{"formula": "BiS2", "sg": "P-1", "xc": "LDA", "unit cell volume [Å³]": 155.6, "number of atoms in the cell": 6, "volume per atom [Å³]": 25.93}
{"formula": "BaLuO6I", "sg": "P312", "xc": "PBEsol", "unit-cell volume (Z = 1) [Å³]": 147.0}
{"formula": "tetragonal ZrIr₂Zn", "sg": "P4/mmm, no. 123", "xc": "HSE06", "unit-cell volume (Z = 1) [Å³]": 61.72}
{"formula": "monoclinic BaPdSeS", "sg": "P2₁/m, no. 11", "xc": "WC", "volume of the unit cell [Å³]": 210.6, "number of formula units Z": 2, "volume per atom [Å³]": 26.33}
{"formula": "perovskite LaInO₃", "xc": "PBEsol", "conventional cell volume [Å³]": 278.7, "number of formula units Z": 4, "volume per atom [Å³]": 13.93}
{"formula": "tetragonal Mg₃Ir₃Ga₂", "sg": "P-4m2, no. 115", "xc": "r2SCAN", "cell volume (8 atoms) [Å³]": 118.3}
{"formula": "Zr2WSi2", "sg": "P4/mbm", "xc": "r2SCAN+SOC", "cell volume V [Å³]": 170.3, "number of formula units Z": 2}
{"formula": "B4P3As", "sg": "Amm2", "xc": "SevenNet-l3i5 (machine-learned potential)", "volume of the unit cell (Z = 2) [Å³]": 197.2}